Compound; Symmetry; Theory; DOS-weighted average phonon frequency ωav [1/cm]; Debye temperature from the mean lattice vibrational frequency [K]; Widest phononic band gap [1/cm]; Zero-point energy correction [meV/atom]; Mass-specific isochoric heat capacity at 298 K [J g⁻¹ K⁻¹]
TaRuP; Pnma; r2SCAN; 225; 432; 64; 41.9; 0.213